DFT results

[r2SCAN meta-GGA] tetragonal Ho12Pt7In [I4/mcm]: electrons per atom (filled shells, Ho 5d) = 2.0, band centre from the Fermi level (filled shells, Ho 5d) = -2.41 eV, electrons per atom (filled shells, Pt 5d) = 8.9, band centre from the Fermi level (filled shells, Pt 5d) = -3.74 eV, electrons per atom (filled shells, In 5s) = 1.3, band centre from the Fermi level (filled shells, In 5s) = -5.58 eV
[PET-OMat-S (machine-learned potential)] rhombohedral Sc2In2Y3N7 [R3m]: volume = 13.3 Å³/atom
[r2SCAN meta-GGA] orthorhombic LaIrGa4 [Cmcm]: mean Bader basin volume (La) = 21.5 Å³, mean Bader basin volume (Ir) = 22.8 Å³, mean Bader basin volume (Ga) = 17.8 Å³
[r2SCAN meta-GGA] Sr2Rh3CuAs4 [P-4m2]: reflectance (450 nm) = 33 %, reflectance (550 nm) = 46 %, reflectance (633 nm) = 56 %, reflectance (650 nm) = 58 %
[r2SCAN meta-GGA] cubic Ir3Ge7 [Im-3m]: shear modulus = 100 GPa, Young's modulus = 249 GPa
[HSE06+SOC] Al0.25In0.75As/AlSb heterojunction (substrate: GaSb(001)): electron barrier from the first layer into the second = 1.087 eV, hole barrier from the first layer into the second = -0.262 eV, computed first layer's gap = 0.631 eV, computed second layer's gap = 1.456 eV
[r²SCAN+rVV10 and r²SCAN] Cs2HgSe2 [Pbam]: strongest infrared line = 259 cm-1, strongest infrared line's intensity = 126 km/mol, total infrared intensity = 319 km/mol, highest polar longitudinal frequency = 272 cm-1
[r²SCAN+rVV10] orthorhombic VSnS4 [Pmn2_1], free-standing 2D crystal, layer count 2: cleavage energy = 0.33 J/m2
[r²SCAN+U] vistepite (Mn4SnH2Si4B2O18): electrons per atom (filled shells, H 1s) = 0.3, band centre from the valence band top (filled shells, H 1s) = -7.91 eV, electrons per atom (filled shells, Si 3p) = 0.9, band centre from the valence band top (filled shells, Si 3p) = -5.49 eV, electrons per atom (filled shells, B 2p) = 1.0, band centre from the valence band top (filled shells, B 2p) = -6.63 eV
[r²SCAN+rVV10 with HSE06 band edges] monoclinic (benzene)tricarbonylchromium [P2_1/m], Cr-site vacancy: unpaired electrons (charge 0) = 0.00, unpaired electrons (charge -1) = 1, unpaired electrons (charge -2) = 0.00
[r²SCAN+rVV10] MnFe2B4 [Immm], (110) surface: surface energy = 2.39 J/m2
[r²SCAN+SOC] cubic Ca6ZrS8 [Fm-3m], negative charge carriers (e⁻): highest power factor over relaxation time (300 K) = 12 ×10¹⁰ W/(m K² s), highest power factor over relaxation time (600 K) = 32 ×10¹⁰ W/(m K² s), highest power factor over relaxation time (900 K) = 44 ×10¹⁰ W/(m K² s)
[r2SCAN meta-GGA] orthorhombic Ba4InNbO8 [Cmmm]: quadrupole coupling size (Nb) = 8.96 MHz, highest NQR line (Nb) = 1.45 MHz
[r²SCAN+rVV10] RuAl(110) in contact with polar orthorhombic hafnia-type HfO2(210) (remark: this method failed a lab check: a work of adhesion's change between two substrates): work of separation = 1.51 J/m², work of adhesion (at most twice the metal's surface energy) = 1.51 J/m², contact angle = 116 degrees
[r²SCAN+SOC] FeGa3 [P42/mnm], holes (remark: The undoped crystal's own electrons and holes change the coefficient by 10 μV/K or more up to 10¹⁹ per cm³ at 600 K and up to 10²⁰ at 900 K, and the second set's often at heavier doping and lower temperature too. Those values, of which some even have their sign reversed, hang on the gap, and on giving electrons and holes the same relaxation time. HSE06 gives these bands a gap of 0.94 eV): Seebeck coefficient at 300 K (doping 1e+18 per cm³) = 650 μV/K, Seebeck coefficient at 300 K (doping 1e+19 per cm³) = 451 μV/K, Seebeck coefficient at 300 K (doping 1e+20 per cm³) = 256 μV/K, Seebeck coefficient at 300 K (doping 1e+21 per cm³) = 90 μV/K
[r2SCAN meta-GGA] cubic La12Fe6Sn [Im-3]: mean Bader charge (La) = 0.81 e, mean Bader charge (Fe) = -1.24 e, mean Bader charge (Sn) = -1.95 e
[HISS] hexagonal Hf3Cu2Zn3 [P-62m]: density of states within about 0.4 eV of the Fermi level = 0.583 states/eV per atom
[r²SCAN+rVV10] Ni3P(110) (I-4) deposited on RbHoS2(10-14) (R-3m): shortest distance across = 2.24 Å, interface dipole = 1.68 eV
[r2SCAN meta-GGA] YScSi4CN6 [P63mc]: gap slope with pressure = 1.1 meV/GPa, computed gap slope with log volume = -0.21 eV, computed least direct gap slope with log volume = -0.21 eV, hydrostatic bulk modulus = 185 GPa
[r²SCAN+rVV10] rhombohedral InSbTe3 [R3m]: shear modulus = 10.9 GPa, Young's modulus = 29.3 GPa, Poisson ratio = 0.34, density = 6.40 g/cm³, hydrostatic bulk modulus = 27.7 GPa, universal anisotropy index = 2.1
[r2SCAN meta-GGA] orthorhombic cadmium uranate [Cmmm], at T = 300 K: median speed (heat carriers along the best direction) = 2.5 km/s, median lifetime (heat carriers along the best direction) = 8.2 ps
[r²SCAN+rVV10] Bi6TeO12 [R-3], temperature: 300: lattice thermal conductivity in its best direction at 300 K by the Boltzmann equation in r2SCAN = 3.42 W/(m K), mean lattice thermal conductivity with one isotope of each element at 300 K by the Boltzmann equation in r2SCAN = 2.48 W/(m K), share of the heat-carrying phonons' scattering that is by four-phonon collisions at 300 K by the Boltzmann equation in r2SCAN = 8.8 %, lattice thermal conductivity along a at 300 K by the Boltzmann equation in r2SCAN = 2.01 W/(m K), lattice thermal conductivity along b at 300 K by the Boltzmann equation in r2SCAN = 2.01 W/(m K), lattice thermal conductivity along c at 300 K by the Boltzmann equation in r2SCAN = 3.42 W/(m K)
[r2SCAN meta-GGA] orthorhombic Ca3Pt4Zn4 [Immm]: field gradient Vzz (Zn) = -1.79 ×10²¹ V/m², field gradient's asymmetry (Zn) = 0.26, quadrupole coupling size (Zn) = 5.29 MHz, highest NQR line (Zn) = 1.57 MHz
[r²SCAN+U] triclinic SrV4O10 [P-1], neutral O-site vacancy, 2i site at (0.08, 0.96, 0.84), O-rich conditions: change of net moment = 2 μB